DFT results

Formula; Space group; Method; Remark; Result
KAgPO4; No. 15; DFT (r2SCAN); -; "cell volume V 399.8 Å³; number of atoms in the cell 28"
Tl2O; R-3m; hybrid DFT (HSE06); -; "unit cell volume (hexagonal axes) 435.8 Å³; number of atoms in the cell 18"
YHf2Zr3N6; No. 12; DFT (r2SCAN); -; "volume of the conventional unit cell 294.0 Å³; number of atoms in the cell 24; volume per atom 12.25 Å³"
Ca4Ni4Si3; No. 63; DFT (r2SCAN); -; "unit cell volume 817.5 Å³; number of formula units Z 4; volume per atom 18.58 Å³"
RuCo2IrRh2Al6; No. 25; r2SCAN+rVV10; -; volume of the conventional unit cell (12 atoms) 150.7 Å³
Fe4CoMn3B4; No. 38; DFT (r2SCAN); -; "cell volume V (24 atoms) 225.3 Å³; volume per atom 9.389 Å³"
rock-salt CaSe; No. 225; DFT-PBEsol; -; "volume of the conventional unit cell 202.8 Å³; number of formula units Z 4"
Pt3Hg2Zn2; No. 12; DFT (LDA); -; unit cell volume (Z = 4) 464.5 Å³
GaAlBi2; No. 115; PBE+D3; -; "unit-cell volume 130.8 Å³; number of formula units Z 1"
L12 NiPt3; -; DFT-PBE; not the ground state; volume of the conventional unit cell (Z = 1) 58.24 Å³
SrRu2Ga5; Immm; PET-OMat-S (machine-learned potential); -; "unit-cell volume 308.2 Å³; number of atoms in the cell 16"
GaAl3B2N6; No. 156; DFT (LDA); -; "unit cell volume (12 atoms) 107.4 Å³; volume per atom 8.951 Å³"
Zr3STe5; P3m1; r2SCAN+rVV10; -; "volume of the unit cell 266.2 Å³; number of formula units Z 1"
Y7ThB16; P6/mmm; DFT (LDA); -; "unit-cell volume 281.8 Å³; number of formula units Z 1"
Ta8W; No. 139; r2SCAN+rVV10; -; "cell volume V 317.0 Å³; number of formula units Z 2"
CsCl-type NiAl; -; DFT-PBEsol; -; unit cell volume (2 atoms) 23.44 Å³
ZnGaPS; No. 160; r2SCAN+rVV10; -; "unit-cell volume (hexagonal axes) 237.4 Å³; number of atoms in the cell 12; volume per atom 19.78 Å³"
HgSnN2; I-42d; PET-OMat-S (machine-learned potential); -; "unit cell volume 266.6 Å³; number of formula units Z 4"
Sc4SiGeO10; No. 119; rigid-ion Morse (force field); -; "volume of the conventional unit cell 408.6 Å³; number of formula units Z 2"
Au2AgCuIn2; No. 115; SevenNet-l3i5 (machine-learned potential); -; "conventional cell volume 130.5 Å³; number of formula units Z 1"
Ba3ZnTiWO9; P3m1; hybrid DFT (HSE06); -; "volume of the unit cell 199.5 Å³; number of formula units Z 1"
TaTiIr6; No. 187; DFT (r2SCAN); -; conventional cell volume (Z = 1) 117.2 Å³
Ba2Ge2HF; No. 160; DFT (r2SCAN); -; volume of the unit cell (hexagonal axes, Z = 3) 432.4 Å³
In2Ga3P4Sb; No. 8; PET-OMAD-S (machine-learned potential); -; "volume of the unit cell 473.7 Å³; number of atoms in the cell 20"
SrCaBi; No. 139; r2SCAN+rVV10; -; "conventional cell volume 426.8 Å³; number of formula units Z 4"
Sn2Pb3STe4; C2/m; DFT (r2SCAN); -; "conventional cell volume 642.5 Å³; number of atoms in the cell 20"
TiNbRu4PtAl3; No. 38; DFT-PBEsol; -; "unit-cell volume 282.1 Å³; number of formula units Z 2; volume per atom 14.11 Å³"
Al2AsBi; No. 21; PET-OMat-S (machine-learned potential); -; "unit-cell volume 672.8 Å³; number of atoms in the cell 24"
CdZn4STe4; I-4; PBE0-1/3; -; "cell volume 555.5 Å³; number of atoms in the cell 20"
UTa5Si3; No. 69; DFT-PBE; -; "cell volume V 1218 Å³; number of formula units Z 8; volume per atom 16.92 Å³"
ordered Hf0.8Zr0.2S2; No. 12; SevenNet-0+D3(BJ) (machine-learned potential); -; "cell volume V 645.3 Å³; number of atoms in the cell 30; volume per atom 21.51 Å³"
AgHg2InTe4; No. 121; hybrid DFT (HSE06); -; unit cell volume (16 atoms) 556.5 Å³